First-principles data

r2SCAN gives Al5P3AsSb (R3m) a unit cell volume (hexagonal axes, 30 atoms) of 678.8 Å³.
AM05 predicts that ZrRuAg2 (P4/mmm) has a volume of the conventional unit cell of 65.54 Å³ and a number of formula units Z of 1.
PBE+D3 predicts that Ga4PAsSb2 (Pm) has a cell volume of 206.9 Å³, a number of atoms in the cell of 8 and a volume per atom of 25.86 Å³.
r²SCAN+rVV10 gives RuAuF7 (C2/m) a volume of the conventional unit cell of 567.0 Å³ and a number of formula units Z of 4.